Computed values

| Compound | Symmetry | Functional | Remark | Theoretical energy gap, corrected for any spin-orbit coupling, minus the depth of the self-trapped hole (STH) state measured from the VBM [eV] |
|---|---|---|---|---|
| Sm$_{4}$(HO$_{2}$)(SeO$_{4}$)$_{4}$(OH)$_{3}$ | P1 | derived from HSE06, and from the study of self-trapping (r2SCAN+rVV10, with the carrier's self-interaction removed), with any spin-orbit correction | 4f levels left out | 1.54 |
| Cs$_{4}$Sn(SH)$_{3}$(SeH)$_{3}$ | R3c | derived from HSE06, and from the study of self-trapping (r2SCAN, with the carrier's self-interaction removed), with any spin-orbit correction | - | 1.83 |
| Cs$_{2}$SbOF$_{5}$ | Cm | derived from HSE06, and from the study of self-trapping (r2SCAN+rVV10, with the carrier's self-interaction removed), with any spin-orbit correction | - | 2.53 |